Calculated properties

Crystal & Symmetry & Functional & Remark & Result & experiment \\
\hline
orthorhombic Nb5Au2Zn & Pmm2 & r2SCAN & - & mass per unit volume 11.09 g cm⁻³; energy relative to competing phases 92 meV per atom; atomization energy per atom 5.11 eV/atom; total DOS at the Fermi energy 0.76 per eV per atom & - \\
tetragonal Tc2FeRh & I-4m2 & r2SCAN & - & mass per unit volume 10.85 g cm⁻³; energy relative to competing phases 198 meV per atom; atomization energy per atom 5.62 eV/atom; total DOS at the Fermi energy 0.92 per eV per atom & - \\
Ti2V3P5 & P-6m2 & r2SCAN+rVV10 & - & mass per unit volume 4.57 g cm⁻³; energy relative to competing phases 23 meV per atom; atomization energy per atom 5.31 eV/atom; total DOS at the Fermi energy 0.35 per eV per atom & - \\
a-(HfO2)0.61(Al2O3)0.13(SrO)0.26 & - & r2SCAN+rVV10 & a learned potential made the glass & dens. 6.93 g cm⁻³ & - \\
tetragonal Rb2AuCl & P4/mmm & HSE06 & - & mass per unit volume 4.915 g cm⁻³; ⟨d_NN⟩ 3.501 angstrom; a-axis lattice constant 4.051 angstrom; c 8.303 angstrom; average nearest-neighbor distance at the 8-coordinate Cl site 3.464 angstrom & - \\
tetragonal BeAl2SiN4 & I-42m & r2SCAN+rVV10 & - & mass per unit volume 3.26 g cm⁻³; energy relative to competing phases 50 meV per atom; atomization energy per atom 5.94 eV/atom & - \\
a-(Ta2O5)0.433(Al2O3)0.233(TiO2)0.333 & - & r2SCAN+rVV10 & a learned potential made the glass & mass density ρ_m 6.012 g cm⁻³; Young modulus 96.336 GPa; ⟨CN_cation⟩ 5.246; average nearest-neighbor bond length 1.912 angstrom; ΔE_form -3.106 eV/atom & - \\
monoclinic Cu2Sc2STe3 & C2 & r2SCAN & - & mass per unit volume 5.614 g cm⁻³; ⟨d_NN⟩ 2.463 angstrom; a-axis lattice constant 13.77 angstrom; cell parameter along the b axis 4.421 angstrom; c 6.436 angstrom; β (conventional cell) 107.5 degrees & - \\
Ca4NiAu & C2/c & r2SCAN & - & mass per unit volume 4.04 g cm⁻³ & - \\
tetragonal lanthanum niobate & P4/nbm & HSE06 & - & mass per unit volume 5.907 g cm⁻³; ⟨d_NN⟩ 1.971 angstrom; a-axis lattice constant 5.662 angstrom; c 5.188 angstrom; average nearest-neighbor distance at the 6-coordinate La site 2.504 angstrom & LaNbO4 (monoclinic, C2/c): density = 5.906 g/cm³ (powder, X-ray density, XRD unit cell) \\
a-(Ta2O5)0.369(TiO2)0.298(Nb2O5)0.05(TeO2)0.284 & - & r2SCAN+rVV10 & a learned potential made the glass & dens. 6.38 g cm⁻³ & - \\
amorphous Si56Y31B13 oxide & - & r2SCAN+rVV10 & a learned potential made the glass & dens. 3.28 g cm⁻³ & - \\